Computed values

We ran r2SCAN meta-GGA on CaZn5 [Cmcm] and found that its imaginary part of the interband dielectric function at 3 eV is 16 and its imaginary part of the interband dielectric function at 5 eV is 4.4.

We ran r2SCAN meta-GGA on SrMg2Au4Al [R-3m] and found that its imaginary part of the interband dielectric function at 3 eV is 7.7 and its imaginary part of the interband dielectric function at 5 eV is 3.2.

When Ba2GeAsP [P21/m] is calculated with r²SCAN+rVV10, the imaginary part of the interband dielectric function at 3 eV is 6.8 and the imaginary part of the interband dielectric function at 5 eV is 7.6.

We ran r2SCAN meta-GGA on BaPtCd2 [Cmcm] and found that its imaginary part of the interband dielectric function at 3 eV is 9.1 and its imaginary part of the interband dielectric function at 5 eV is 3.2.

When WCr3 [P4/mmm] is calculated with r2SCAN meta-GGA, the imaginary part of the interband dielectric function at 0.5 eV is 13, the imaginary part of the interband dielectric function at 0.75 eV is 14, the imaginary part of the interband dielectric function at 1 eV is 18, the imaginary part of the interband dielectric function at 1.25 eV is 21, the imaginary part of the interband dielectric function at 1.5 eV is 27 and the imaginary part of the interband dielectric function at 2 eV is 35.

When CoAl2 [I4/mmm] is calculated with r2SCAN meta-GGA, the imaginary part of the interband dielectric function at 0.5 eV is 8.4, the imaginary part of the interband dielectric function at 0.75 eV is 8.4, the imaginary part of the interband dielectric function at 1 eV is 11, the imaginary part of the interband dielectric function at 1.25 eV is 19, the imaginary part of the interband dielectric function at 1.5 eV is 23 and the imaginary part of the interband dielectric function at 2 eV is 23.

When LaNi5Zn7 [Imm2] is calculated with r2SCAN meta-GGA, the imaginary part of the interband dielectric function at 3 eV is 13 and the imaginary part of the interband dielectric function at 5 eV is 6.2.

When hcp Re [P63/mmc] is calculated with r2SCAN meta-GGA, the imaginary part of the interband dielectric function at 0.5 eV is 83, the imaginary part of the interband dielectric function at 0.75 eV is 40, the imaginary part of the interband dielectric function at 1 eV is 29, the imaginary part of the interband dielectric function at 1.25 eV is 23, the imaginary part of the interband dielectric function at 1.5 eV is 22 and the imaginary part of the interband dielectric function at 2 eV is 22.

When Y2RhPt3Al4 [P-4m2] is calculated with r2SCAN meta-GGA, the imaginary part of the interband dielectric function at 0.5 eV is 69, the imaginary part of the interband dielectric function at 0.75 eV is 46, the imaginary part of the interband dielectric function at 1 eV is 35, the imaginary part of the interband dielectric function at 1.25 eV is 25, the imaginary part of the interband dielectric function at 1.5 eV is 20 and the imaginary part of the interband dielectric function at 2 eV is 15.

When Np2Co2In [P4/mbm] is calculated with r2SCAN meta-GGA, the imaginary part of the interband dielectric function at 0.5 eV is 84, the imaginary part of the interband dielectric function at 0.75 eV is 61, the imaginary part of the interband dielectric function at 1 eV is 42, the imaginary part of the interband dielectric function at 1.25 eV is 38, the imaginary part of the interband dielectric function at 1.5 eV is 30 and the imaginary part of the interband dielectric function at 2 eV is 22.

We ran r2SCAN meta-GGA on Ti2Ni2Ag [P4/mbm] and found that its imaginary part of the interband dielectric function at 3 eV is 17 and its imaginary part of the interband dielectric function at 5 eV is 6.8.

We ran r2SCAN meta-GGA on BaIrAl6 [P4/mmm] and found that its imaginary part of the interband dielectric function at 0.5 eV is 67, its imaginary part of the interband dielectric function at 0.75 eV is 48, its imaginary part of the interband dielectric function at 1 eV is 34, its imaginary part of the interband dielectric function at 1.25 eV is 23, its imaginary part of the interband dielectric function at 1.5 eV is 17 and its imaginary part of the interband dielectric function at 2 eV is 13.

When Mg6Pd [Cmcm] is calculated with r2SCAN meta-GGA, the imaginary part of the interband dielectric function at 3 eV is 4.4 and the imaginary part of the interband dielectric function at 5 eV is 1.7.

When Y5MgZn4 [P4/mmm] is calculated with r2SCAN meta-GGA, the imaginary part of the interband dielectric function at 0.5 eV is 37, the imaginary part of the interband dielectric function at 0.75 eV is 21, the imaginary part of the interband dielectric function at 1 eV is 24, the imaginary part of the interband dielectric function at 1.25 eV is 21, the imaginary part of the interband dielectric function at 1.5 eV is 22 and the imaginary part of the interband dielectric function at 2 eV is 17.

When Ni4ZnGa [C2/m] is calculated with r2SCAN meta-GGA, the imaginary part of the interband dielectric function at 3 eV is 8.8 and the imaginary part of the interband dielectric function at 5 eV is 9.3.

We ran r2SCAN meta-GGA on NbCo2Pd [P4/mmm] and found that its imaginary part of the interband dielectric function at 0.5 eV is 17, its imaginary part of the interband dielectric function at 0.75 eV is 20, its imaginary part of the interband dielectric function at 1 eV is 27, its imaginary part of the interband dielectric function at 1.25 eV is 31, its imaginary part of the interband dielectric function at 1.5 eV is 51 and its imaginary part of the interband dielectric function at 2 eV is 53.